First-principles data

r²SCAN+rVV10 run on CsGeTe₃Yb (No. 63) finished: Fermi-level DOS projected onto Yb 5d orbitals (per eV per Yb atom) = 0.077, Fermi-level DOS projected onto Yb 4f orbitals (per eV per Yb atom) = 3.83, Fermi-level DOS projected onto Ge 4s orbitals (per eV per Ge atom) = 0.23, Fermi-level DOS projected onto Ge 4p orbitals (per eV per Ge atom) = 0.034, Fermi-level DOS projected onto Te 5s orbitals (per eV per Te atom) = 0.004, Fermi-level DOS projected onto Te 5p orbitals (per eV per Te atom) = 0.17
r2SCAN meta-GGA run on copper magnesium fluoride (CuMgF₄) (No. 140) finished: energy above the ground-state hull = 77 meV/atom, cohesion energy = 4.28 eV/atom, density = 4.36 g/cm³